First-principles data

Within r²SCAN+U+rVV10, RbCoRhCl<sub>6</sub> (rubidium cobalt rhodium chloride) (C2) is found to have a formation energy of -1.22 eV atom⁻¹.

Within r²SCAN+U, CrCaP<sub>4</sub>O<sub>12</sub> (C2/c) is found to have a formation energy of -2.57 eV atom⁻¹.

Experimentally, Ca2SiO4 (β, P21/c) has a formation enthalpy of -2252 kJ/mol (298 K). Within DFT-r2SCAN, Ca<sub>2</sub>SiO<sub>4</sub> (Pbam) is found to have a formation energy of -3.03 eV atom⁻¹.

Within r²SCAN+rVV10, C8H17Cl4N3O4Sn (Ima2) is found to have a formation energy of -0.57 eV atom⁻¹.